Tl3W in contact with a-SiO2 by r²SCAN (remark: a learned potential made the glass) → effective work function 3.800 eV, work function of the parted electrode 3.626 eV, unrelaxed work of separation 0.149 J/m²
crystalline NbC in contact with a-HfO2, interfacial oxygen 2 nm⁻² by r²SCAN (remark: a learned potential made the glass; this method failed its lab check) → effective work function 5.023 eV
largely disordered MgNi in contact with a-ZrO2, interfacial oxygen 2 nm⁻² by r²SCAN (remark: a learned potential made the glass; this method failed its lab check) → effective work function 3.657 eV
crystalline Mo3ScN4 in contact with a-Al2O3, interfacial oxygen 7 nm⁻² by r²SCAN (remark: a learned potential made the glass; this method failed its lab check) → effective work function 5.786 eV
crystalline Ti3WC4 in contact with a-Al2O3, interfacial oxygen 2 nm⁻² by r²SCAN (remark: a learned potential made the glass; this method failed its lab check) → effective work function 5.262 eV
TaTi in contact with a-Al2O3 by r²SCAN (remark: a learned potential made the glass; this method failed a lab check: effective work function on HfO₂) → effective work function 3.742 eV
largely disordered BaNi in contact with a-ZrO2 by r²SCAN (remark: a learned potential made the glass; this method failed its lab check) → effective work function 3.520 eV